Calculated properties

Q: What does r2SCAN+U, with HSE06's ε∞ give for jimboite (Mn3B2O6)?
A: The static dielectric constant is 10.

Task: estimate the DFT (r2SCAN) result for the zinc beryllium oxide ZnBeO2 (I-42d).
Answer: static dielectric constant 8

Q: What does DFT (r2SCAN) give for the beryllium zinc selenide BeZn3Se4 (Pm) (+2.4% biaxial (010) strain at constant perpendicular cell length)?
A: The static dielectric constant is 10.

Task: estimate the DFT-PBEsol result for the lithium mercury aluminum selenide LiHg2AlSe4 (I-4) (+3% (110) biaxial strain) (remark: doubtful).
Answer: static dielectric constant 15